Simulation summary

## Ta₄C₃P [P6₃/mmc, #194]
r2SCAN+rVV10, with independent particles results
imaginary refractive index k of the film at 193 nm: 2.01
index of refraction of the film at 193 nm: 2.14